TaRuCN (space group Amm2) by PET-OMat-S (machine-learned potential) → conventional cell volume (Z = 4) 169.6 Å³
BiSb$_2$Te$_3$ (space group P$\bar{3}$m1) by r2SCAN+rVV10 → volume of the unit cell 399.2 Å³, number of atoms in the cell 12, volume per atom 33.27 Å³
Pu$_3$CuLi$_4$S$_8$ (space group R$\bar{3}$m) by r2SCAN meta-GGA → unit cell volume (hexagonal axes) 952.3 Å³, number of atoms in the cell 48
AuLaGe (space group P$\bar{6}$m2) by r2SCAN meta-GGA → conventional cell volume (3 atoms) 72.42 Å³
TiSi$_2$O$_6$ (space group Cc) by DFT (PBEsol) → cell volume V 569.7 Å³, number of atoms in the cell 36
AlNi$_9$Fe$_2$ (space group P4/mmm) by r2SCAN meta-GGA → volume of the unit cell 130.8 Å³, number of atoms in the cell 12, volume per atom 10.90 Å³
AlCo$_3$MoV$_3$ (space group P$\bar{6}$m2) by PET-OMat-S (machine-learned potential) → cell volume (8 atoms) 101.5 Å³
Ca2NiLi3Ga4 (space group P-4m2) by DFT (PBEsol) → unit cell volume (Z = 1) 183.3 Å³
Hf$_4$S$_5$ (space group Cm) by r2SCAN+rVV10 → cell volume (108 atoms) 1986 Å³
Co$_3$P (space group Cmcm) by r2SCAN meta-GGA → volume of the unit cell 179.7 Å³, number of formula units Z 4, volume per atom 11.23 Å³
TaOI2 (space group C2/m) by r2SCAN+rVV10 → volume of the conventional unit cell (16 atoms) 429.6 Å³
Cd$_2$Li$_5$ (space group R$\bar{3}$m) by DFT-LDA → unit cell volume (hexagonal axes) 350.1 Å³, number of atoms in the cell 21, volume per atom 16.67 Å³
CoLaO$_2$Se (space group Pmm2) by DFT (PBE) → unit cell volume (Z = 1) 81.05 Å³
Bi2Mg7NiO11 (space group Aem2) by r2SCAN+U → volume of the unit cell 934.9 Å³, number of formula units Z 4, volume per atom 11.13 Å³
PbSrSe$_2$ (space group R$\bar{3}$m) by HSE06 hybrid DFT → volume of the unit cell (hexagonal axes, 12 atoms) 363.3 Å³, volume per atom 30.28 Å³
A15 V$_3$Si (space group Pm$\bar{3}$n) by DFT-LDA → conventional cell volume 98.18 Å³, number of atoms in the cell 8, volume per atom 12.27 Å³